Computed values

beta-InSe [P6$_3$/mmc, No. 194], for T = 300 K | r2SCAN+rVV10 | median speed (heat carriers along the best direction): 1.3 km/s | median lifetime (heat carriers along the best direction): 47 ps
monoclinic AgScP$_2$O$_7$ [C2, No. 5], for T = 300 K | DFT-r2SCAN | median speed (heat carriers): 2.6 km/s
RhSbS3 [Pnma], at 300 K | DFT-r2SCAN | median speed (heat carriers along the worst direction): 1.5 km/s | median lifetime (heat carriers along the worst direction): 25 ps
trigonal BaPtTeO$_6$ [P312, No. 149], for T = 600 K | DFT-r2SCAN | median speed (heat carriers along the best direction): 2.0 km/s | median lifetime (heat carriers along the best direction): 5.5 ps
RbHB2P2O9 [P21/c], at 300 K | DFT-r2SCAN | median speed (heat carriers): 1.6 km/s
orthorhombic NiTeO$_4$ [Imma, No. 74], for T = 300 K | r2SCAN+U | median speed (heat carriers along the worst direction): 2.2 km/s | median lifetime (heat carriers along the worst direction): 17 ps
orthorhombic La$_2$CuAlS$_5$ [Cmc2$_1$, No. 36], for T = 600 K | DFT-r2SCAN | median speed (heat carriers along the worst direction): 2.2 km/s | median lifetime (heat carriers along the worst direction): 6.8 ps
monoclinic CaCoP$_4$O$_{12}$ [C2/c, No. 15], for T = 300 K | r2SCAN+U | median speed (heat carriers): 2.6 km/s
monoclinic RbAu(IO$_3$)$_4$ [C2, No. 5], for T = 600 K | DFT-r2SCAN | median speed (heat carriers along the best direction): 1.2 km/s | median lifetime (heat carriers along the best direction): 2.6 ps
Ca2PtRhO6 [C2/m], at 600 K | DFT-r2SCAN | median speed (heat carriers along the best direction): 2.8 km/s | median lifetime (heat carriers along the best direction): 3.9 ps
monoclinic BaIn$_2$P$_2$ [P2$_1$/m, No. 11], for T = 600 K | r2SCAN+rVV10 | median speed (heat carriers along the worst direction): 1.1 km/s | median lifetime (heat carriers along the worst direction): 9.7 ps
rhombohedral CrGeSe$_3$ [R$\bar{3}$, No. 148], for T = 300 K | r2SCAN+rVV10 | median speed (heat carriers along the best direction): 2.3 km/s | median lifetime (heat carriers along the best direction): 38 ps
alpha-TiNBr [Pmmn, No. 59], for T = 300 K | r2SCAN+rVV10 | median speed (heat carriers along the best direction): 3.4 km/s | median lifetime (heat carriers along the best direction): 11 ps
CaCuMnTe3 [P21/m], at 300 K | r2SCAN+rVV10 | median speed (heat carriers along the worst direction): 1.2 km/s | median lifetime (heat carriers along the worst direction): 9.6 ps
triclinic Ti$_2$O(PO$_4$)$_2$ [P$\bar{1}$, No. 2], for T = 300 K | DFT-r2SCAN | median speed (heat carriers along the best direction): 2.4 km/s
tetragonal SnF$_4$ [I4/mmm, No. 139], for T = 300 K | r2SCAN+rVV10 | median speed (heat carriers along the worst direction): 1.6 km/s | median lifetime (heat carriers along the worst direction): 2.8 ps
monoclinic InTeBr [P2$_1$/c, No. 14], for T = 300 K | r2SCAN+rVV10 | median speed (heat carriers along the worst direction): 0.65 km/s | median lifetime (heat carriers along the worst direction): 9.7 ps
HgZnSe2 [Pmn21], at 300 K | r2SCAN+rVV10 | median speed (heat carriers along the worst direction): 0.96 km/s | median lifetime (heat carriers along the worst direction): 4.1 ps
O1-NiO$_2$, for T = 300 K | r2SCAN+U+rVV10 | median speed (heat carriers along the best direction): 4.6 km/s | median lifetime (heat carriers along the best direction): 27 ps
monoclinic Sr$_2$ZnBiP [P2$_1$/m, No. 11], for T = 600 K | r2SCAN+rVV10 | median speed (heat carriers along the best direction): 1.5 km/s | median lifetime (heat carriers along the best direction): 6.4 ps
CaGaAlSe4 [P4/nbm], at 300 K | r2SCAN+rVV10 | median speed (heat carriers along the best direction): 1.8 km/s | median lifetime (heat carriers along the best direction): 9.5 ps
monoclinic K$_2$CdP$_2$O$_7$ [C2/c, No. 15], for T = 300 K | DFT-r2SCAN | median speed (heat carriers): 2.3 km/s
YInSeS [R3m], at 300 K | r2SCAN+rVV10 | median speed (heat carriers along the worst direction): 1.1 km/s | median lifetime (heat carriers along the worst direction): 6.7 ps
rhombohedral MgTe [R$\bar{3}$m, No. 166], for T = 300 K | r2SCAN+rVV10 | median speed (heat carriers along the worst direction): 0.81 km/s | median lifetime (heat carriers along the worst direction): 47 ps
orthorhombic Sr$_2$ZnBiAs [Cmc2$_1$, No. 36], for T = 600 K | r2SCAN+rVV10 | median speed (heat carriers along the best direction): 1.2 km/s | median lifetime (heat carriers along the best direction): 4.5 ps
tetragonal PrZnSbO [P4/nmm, No. 129], for T = 300 K | DFT-r2SCAN | median speed (heat carriers along the best direction): 1.7 km/s | median lifetime (heat carriers along the best direction): 5.9 ps
alpha-Hf$_2$O(PO$_4$)$_2$ [C2/m, No. 12], for T = 300 K | DFT-r2SCAN | median speed (heat carriers along the worst direction): 1.6 km/s | median lifetime (heat carriers along the worst direction): 19 ps
hexagonal W$_2$SeS$_3$ [P$\bar{6}$m2, No. 187], for T = 300 K | r2SCAN+rVV10 | median speed (heat carriers along the worst direction): 1.3 km/s | median lifetime (heat carriers along the worst direction): 110 ps
rhombohedral ZnSnSbAs [R3m, No. 160], for T = 300 K | r2SCAN+rVV10 | median speed (heat carriers along the worst direction): 1.2 km/s | median lifetime (heat carriers along the worst direction): 74 ps
RbVO(PO4) [P212121], at 300 K | r2SCAN+U | median speed (heat carriers): 2.1 km/s
beta-SeO$_2$, for T = 300 K | r2SCAN+rVV10 | median speed (heat carriers along the worst direction): 1.3 km/s